DFT results

We ran r2SCAN+rVV10 on Sb2TeS2 (space group R3m) and found that its net moment is 0.00 μB per formula unit.
When Ba3ZnO4 (space group R-3c) is calculated with HSE06 hybrid DFT, the net moment is 0.00 μB per formula unit.
We ran r2SCAN meta-GGA on LaBeB$_5$ (lanthanum beryllium boride) (space group No. 99) and found that its net moment is 0.00 μB per formula unit.
When B2 LiMg (space group Pm-3m) is calculated with r2SCAN+rVV10, the net moment is 0.00 μB per formula unit.
We ran r2SCAN meta-GGA on Ag$_3$Cd intermetallic (space group No. 139) and found that its net moment is 0.00 μB per formula unit.
We ran r2SCAN meta-GGA on Zr$_2$Mn$_3$Co$_3$Ir$_2$ intermetallic (space group No. 44) and found that its net moment is 14.6 μB per formula unit.
When Fe5NiTe6 (space group P-3m1) is calculated with r2SCAN meta-GGA (remark: another spin order may be lower), the net moment is 12.41 μB per formula unit.
When MnGe$_3$S$_2$Te$_2$ (space group No. 166) is calculated with r2SCAN meta-GGA (remark: another spin order may be lower), the net moment is 5.00 μB per formula unit.
We ran r2SCAN+rVV10 on Na$_3$Fe$_4$O$_8$ (sodium iron oxide) (space group No. 1) and found that its net moment is 1.00 μB per formula unit.
When AlSi$_2$P$_5$ (space group No. 9) is calculated with r2SCAN meta-GGA, the net moment is 0.00 μB per formula unit.
When NaGa(PO4)F (space group C2/c) is calculated with r2SCAN meta-GGA, the net moment is 0.00 μB per formula unit.
We ran r2SCAN+rVV10 on Al$_2$Te$_5$ (aluminum telluride) (space group No. 87) and found that its net moment is 0.00 μB per formula unit.
When BaBe$_2$P$_2$ (barium beryllium phosphide) (space group No. 139) is calculated with r2SCAN meta-GGA, the net moment is 0.00 μB per formula unit.
When KAgO (space group I4/mmm) is calculated with r2SCAN+rVV10, the net moment is 0.00 μB per formula unit.
We ran r2SCAN+rVV10 on GeAs2Te4 (space group C2/m) and found that its net moment is 0.00 μB per formula unit.
We ran r2SCAN+U on manganese orthoarsenate (Mn$_3$(AsO$_4$)$_2$) (space group No. 14) and found that its net moment is 5.00 μB per formula unit.